First-principles data

zirconium chromium silicide Zr₂Cr₃Si₅ in C2/c, spin polarization neglected
functional: DFT-r2SCAN
formation energy: -0.41 eV per atom

intermetallic LaNb₂Al₄ in I4/mmm
functional: DFT-r2SCAN
formation energy: -0.40 eV per atom

intermetallic Ba₂Pt₄Sn₃Bi in P4̄m2
functional: DFT-r2SCAN
formation energy: -0.81 eV per atom

intermetallic SrCaSn in Pnma
functional: DFT-PBEsol
formation energy: -0.72 eV per atom

NaCl-type lanthanum mononitride
functional: optB86b-vdW
formation energy: -1.48 eV per atom
experiment: formation enthalpy -301.5 kJ/mol (298 K)

C13H19F2NO5 in P-1
functional: r²SCAN+rVV10
formation energy: -0.48 eV per atom

Ba₂CoSbO₆ in I4/mmm
functional: r²SCAN+U
formation energy: -2.26 eV per atom

yttrium nickel zinc carbide Y₂NiZnC in P4/mmm
functional: DFT-r2SCAN
formation energy: -0.38 eV per atom

Cs3RbPb5Po(CO3)4F4 in R3m
functional: DFT-r2SCAN
formation energy: -1.81 eV per atom

TmCuB5O10 in Ibam
functional: DFT-r2SCAN
formation energy: -2.61 eV per atom

intermetallic TaRuZn in Cmcm
functional: DFT-r2SCAN
formation energy: -0.29 eV per atom

yttrium cobalt phosphide YCo₅P₂ in Immm
functional: DFT-r2SCAN
formation energy: -0.53 eV per atom

intermetallic Pd₃Cd₇ in Im3̄m
functional: DFT-PBEsol
formation energy: -0.16 eV per atom

intermetallic AgZnSn in P6₃mc
functional: DFT-PBEsol
formation energy: 0.13 eV per atom

C15H15NO4 in P-1
functional: r²SCAN+rVV10
formation energy: -0.22 eV per atom

lithium iridium cadmium hydride LiIrCdH₆ in F4̄3m
functional: DFT-r2SCAN
formation energy: -0.28 eV per atom

Si₂Se in P2₁2₁2
functional: r²SCAN+rVV10
formation energy: -0.10 eV per atom

intermetallic MgZn₂Al₂ in I4/mmm
functional: PET-MAD-S 1.6 (machine-learned potential)
formation energy: -0.04 eV per atom

Ca₄AsTe₂Cl in P2/m
functional: r²SCAN+rVV10
formation energy: -1.91 eV per atom

titanium chromium silicide Ti₃Cr₃Si₅ in C2/m
functional: DFT-r2SCAN
formation energy: -0.55 eV per atom

intermetallic Sc₂Fe₂CoAl in C2/m
functional: rMS-RPBEl
remark: doubtful: it includes the strain energy of another functional's geometry
formation energy: -0.33 eV per atom

La4FeBi2 in I4/mmm
functional: r²SCAN+rVV10
formation energy: -0.68 eV per atom

intermetallic Pt₄Al₃In₃ in Cm
functional: DFT (LDA)
remark: doubtful: it includes the strain energy of another functional's geometry
formation energy: -0.74 eV per atom

Y₆SiTe₃Se₂ in C2/m
functional: r²SCAN+rVV10
formation energy: -1.70 eV per atom

intermetallic TiTaRuCo₃ in R3m
functional: DFT-r2SCAN
formation energy: -0.11 eV per atom

manganese germanide Mn₈Ge in I4/mmm
functional: DFT (LDA)
remark: doubtful: it includes the strain energy of another functional's geometry
formation energy: -0.02 eV per atom

In₃Ga₃As₂Bi₄ in Pmm2
functional: DFT-HSE06
remark: doubtful: it includes the strain energy of another functional's geometry
formation energy: -0.12 eV per atom

intermetallic ZrPdCu₄ in F4̄3m
functional: DFT-r2SCAN
formation energy: -0.34 eV per atom

magnesium titanium oxide Mg₆TiO₈ in Fm3̄m
functional: DFT-HSE06
formation energy: -2.92 eV per atom

NaTaOCl₄ in C2
functional: r²SCAN+D3(BJ)
formation energy: -2.08 eV per atom

La₂CuN₂F₂ in I4/mmm
functional: DFT-r2SCAN
formation energy: -2.23 eV per atom

Tm5Ni2Tl2 in Pbam
functional: DFT-PBE
formation energy: -0.36 eV per atom